Calculated properties

Q: What does VASP (PBE-D3) give for ATO-type SiO2 at 310 K and 8 bar (20% Xe in Kr, emptied to 0.02 bar)?
A: The swing capacity is 0.379 mmol/g.